formula & space group & theory & result \\
\hline
Rh₂CoZr₆ & Amm2, orthorhombic & DFT (r2SCAN) & ħω_p (intraband, unscreened) 2.60 eV; minimum unscreened ħω_p over polarizations 1.75 eV; lowest plasmon energy 14.11 eV; quasi-static Q_LSPR (−ε1/ε2) at 633 nm 0.12; solar energy absorption of an opaque layer 38 %; luminous transmittance of a 10 nm thick film 21 % \\
GaRh₄Mg₂Ge & P4/mmm, tetragonal & DFT (r2SCAN) & ħω_p (intraband, unscreened) 4.61 eV; minimum unscreened ħω_p over polarizations 4.50 eV; lowest plasmon energy 18.76 eV; solar energy absorption of an opaque layer 46 %; luminous transmittance of a 10 nm thick film 26 %; spectral extent of optical hyperbolicity 0.00 eV \\
Hg₂Yb & P6/mmm, hexagonal & DFT (r2SCAN) & ħω_p (intraband, unscreened) 4.29 eV; minimum unscreened ħω_p over polarizations 3.84 eV; lowest plasmon energy 2.62 eV; width of the transparent region above the plasmon frequency 0.00 eV; quasi-static Q_LSPR (−ε1/ε2) at 633 nm 0.82; solar energy absorption of an opaque layer 31 % \\
Sc₈As₃PS₃ & R-3m, rhombohedral & DFT (r2SCAN) & ħω_p (intraband, unscreened) 2.91 eV; minimum unscreened ħω_p over polarizations 2.81 eV; lowest plasmon energy 18.01 eV; solar energy absorption of an opaque layer 57 %; luminous transmittance of a 10 nm thick film 51 %; spectral extent of optical hyperbolicity 0.00 eV \\
SnAl₂Ni₈ & C2/m, monoclinic & DFT (r2SCAN) & ħω_p (intraband, unscreened) 4.08 eV; minimum unscreened ħω_p over polarizations 3.86 eV; lowest plasmon energy 17.94 eV; quasi-static Q_LSPR (−ε1/ε2) at 633 nm 0.48; solar energy absorption of an opaque layer 36 %; luminous transmittance of a 10 nm thick film 30 % \\
GaZnTi₄N₂ & P-6m2, hexagonal & DFT (r2SCAN) & ħω_p (intraband, unscreened) 2.47 eV; minimum unscreened ħω_p over polarizations 1.98 eV; lowest plasmon energy 15.56 eV; solar energy absorption of an opaque layer 44 %; luminous transmittance of a 10 nm thick film 23 %; spectral extent of optical hyperbolicity 0.00 eV \\
Sn₂Ga₂ZnAg₇ & Cmmm, orthorhombic & DFT (r2SCAN) & ħω_p (intraband, unscreened) 7.31 eV; minimum unscreened ħω_p over polarizations 6.73 eV; lowest plasmon energy 10.57 eV; quasi-static Q_LSPR (−ε1/ε2) at 633 nm 1.1; solar energy absorption of an opaque layer 20 %; luminous transmittance of a 10 nm thick film 23 % \\
Ga₃Cu₂Ca₃ & Cmcm, orthorhombic & DFT (r2SCAN) & ħω_p (intraband, unscreened) 3.40 eV; minimum unscreened ħω_p over polarizations 2.58 eV; lowest plasmon energy 12.52 eV; quasi-static Q_LSPR (−ε1/ε2) at 633 nm 0.40; solar energy absorption of an opaque layer 36 %; luminous transmittance of a 10 nm thick film 29 % \\
Ir2Zn5Ga & Immm & DFT (r2SCAN) & ħω_p (intraband, unscreened) 5.07 eV; minimum unscreened ħω_p over polarizations 3.43 eV; lowest plasmon energy 16.04 eV; quasi-static Q_LSPR (−ε1/ε2) at 633 nm 0.15; solar energy absorption of an opaque layer 43 %; luminous transmittance of a 10 nm thick film 32 % \\
AuNi₃Y₂Ge₄ & P-4m2, tetragonal & DFT (r2SCAN) & ħω_p (intraband, unscreened) 4.92 eV; minimum unscreened ħω_p over polarizations 4.22 eV; lowest plasmon energy 16.40 eV; quasi-static Q_LSPR (−ε1/ε2) at 633 nm 0.14; solar energy absorption of an opaque layer 43 %; luminous transmittance of a 10 nm thick film 33 % \\
Ca2GaSn & P21/m & DFT (r2SCAN) & ħω_p (intraband, unscreened) 2.67 eV; minimum unscreened ħω_p over polarizations 1.50 eV; lowest plasmon energy 12.40 eV; solar energy absorption of an opaque layer 55 %; luminous transmittance of a 10 nm thick film 26 %; spectral extent of optical hyperbolicity 0.31 eV \\
V3Fe4Ga & R-3m & DFT (r2SCAN) & ħω_p (intraband, unscreened) 3.02 eV; lowest plasmon energy 16.40 eV; solar energy absorption of an opaque layer 42 %; luminous transmittance of a 10 nm thick film 23 %; spectral extent of optical hyperbolicity 0.00 eV; mean imaginary part of the interband dielectric function from 800 to 2500 nm 45 \\
FeCrNb₂ & Fm-3m, cubic & DFT (r2SCAN) & ħω_p (intraband, unscreened) 3.91 eV; lowest plasmon energy 11.23 eV; quasi-static Q_LSPR (−ε1/ε2) at 633 nm 0.17; solar energy absorption of an opaque layer 35 %; luminous transmittance of a 10 nm thick film 12 %; mean imaginary part of the interband dielectric function from 800 to 2500 nm 55 \\
In₃NiLa & I4mm, tetragonal & DFT (r2SCAN) & ħω_p (intraband, unscreened) 4.52 eV; lowest plasmon energy 11.76 eV; solar energy absorption of an opaque layer 43 %; luminous transmittance of a 10 nm thick film 24 %; spectral extent of optical hyperbolicity 0.00 eV; mean imaginary part of the interband dielectric function from 800 to 2500 nm 28 \\
Al₃Mo₄ & I4/mmm, tetragonal & DFT (r2SCAN) & ħω_p (intraband, unscreened) 3.39 eV; minimum unscreened ħω_p over polarizations 2.03 eV; lowest plasmon energy 21.81 eV; solar energy absorption of an opaque layer 47 %; luminous transmittance of a 10 nm thick film 17 %; spectral extent of optical hyperbolicity 0.10 eV \\
HfTi3Mn2 & P4/mmm & DFT (r2SCAN) & ħω_p (intraband, unscreened) 4.46 eV; minimum unscreened ħω_p over polarizations 2.75 eV; lowest plasmon energy 17.55 eV; quasi-static Q_LSPR (−ε1/ε2) at 633 nm 0.05; solar energy absorption of an opaque layer 41 %; luminous transmittance of a 10 nm thick film 33 % \\